Within r2SCAN+rVV10, P4/mbm RbAlF4(001) on Pnma SrCO3(101) is found to have a work of separation per unit area of 0.401 J/m², a minimum atom–atom distance between film and substrate of 2.71 Å and an interfacial dipole of -1.01 eV.

Within rVV10, BiSc₃Se₆ in No. 6 is found to have a lowest zone-centre optic mode frequency (negative when imaginary) of 49.48 cm-1.